First-principles data

r²SCAN+U shifted to the HSE06 gap run on Cs2FeLi3O4 (space group Ibam, orthorhombic) finished: photon energy at which the direct absorption coefficient reaches 1 μm⁻¹ = 4.33 eV, calculated offset of the absorption onset above the band gap = 0.45 eV, photon energy at which the direct absorption coefficient reaches 10 μm⁻¹ = 5.00 eV, optical absorption coefficient for vertical transitions at a wavelength of 589 nm = 0.00 per μm, ideal solar conversion efficiency of a 0.5 micron thick PV cell without phonon-assisted absorption = 0.0 %
r²SCAN run on Ca3Ir3Zn (space group Cmcm, orthorhombic) finished: DOS(EF) = 0.46 per eV per atom
r²SCAN+rVV10 run on SnSe3 (space group P21/m) finished: Bader partial charge averaged over Sn sites = 0.98 e, Bader partial charge averaged over Se sites = -0.33 e
r²SCAN run on LaGa3 (space group C2/m) finished: shear modulus G = 51.5 GPa, E = 125 GPa, Poisson's ratio = 0.22, calculated density = 6.71 g/cc, bulk modulus under hydrostatic loading = 73.0 GPa, universal anisotropy index (5G_V/GR + KV/KR − 6) = 0.40
r²SCAN+rVV10 run on CsAgPb2Br6 (space group R3) finished: first-neighbor distance r(Ag–Br) = 2.88 angstrom, first-neighbor distance r(Pb–Br) = 2.95 angstrom, first-neighbor distance r(Cs–Br) = 3.48 angstrom
r²SCAN run on Sc3AsO7 (space group C2221) finished: ε∞ = 4.46, ionic permittivity = 16.8, real part of the refractive index = 2.11, optical anisotropy Δn = 0.010, normal-incidence reflectance below the band gap = 0.128, electronic part of the polarisability (αel) = 15.0 Å³ per formula unit
DD-r²SCANH run on CaO6WZr (space group P312, trigonal) finished: calculated minimum direct band gap = 5.854 eV
r²SCAN + spin-orbit coupling run on BiCu2AlSe4 (space group I-42m) (remark: The undoped crystal's own electrons and holes change the coefficient by 10 μV/K or more up to 10¹⁹ per cm³ at 300 K, up to 10²⁰ at 600 K and up to 10²⁰ at 900 K, and the second set's often at heavier doping and lower temperature too. Those values hang on the gap, and on giving electrons and holes the same relaxation time. r2SCAN usually makes a gap too narrow. HSE06 gives these bands a gap of 0.38 eV) finished: Seebeck tensor component Saa at 300 K without doping = 141 μV K⁻¹, Seebeck tensor component Saa at 600 K without doping = 79 μV K⁻¹, Seebeck tensor component Saa at 900 K without doping = 26 μV K⁻¹, intrinsic Seebeck coefficient along the c axis at 300 K = -159 μV K⁻¹, intrinsic Seebeck coefficient along the c axis at 600 K = -69 μV K⁻¹, intrinsic Seebeck coefficient along the c axis at 900 K = 6 μV K⁻¹